DFT results

## Mg3In6Ga2 (space group I4/mmm)
r²SCAN results
average Bader charge of Mg: 1.48 e
average Bader charge of In: -0.43 e
average Bader charge of Ga: -0.94 e

## Zn4TlP3 (space group R-3m), (0001) surface
r2SCAN+rVV10 results
surface formation energy: 0.31 J/m²

## TiMo3N4 (space group Pm-3m)
r²SCAN results
titanium electric field gradient (Vzz): 0.15 ×10²¹ V/m²
EFG asymmetry parameter η at the Ti site: 0.00
unsigned quadrupole coupling constant (QCC) of Ti: 0.916 MHz
highest NQR transition frequency for Ti: 0.196 MHz
molybdenum electric field gradient (Vzz): 3.79 ×10²¹ V/m²
EFG asymmetry parameter η at the Mo site: 0.47

## BaPb3Br4F4 (space group P4mm)
r2SCAN + spin-orbit coupling results
valence-band spin splitting: 17 meV
VB spin-splitting coefficient α: 0.15 eV Å
magnitude of the conduction-band spin splitting: 0.00 meV
CB spin-splitting coefficient α: 0.14 eV Å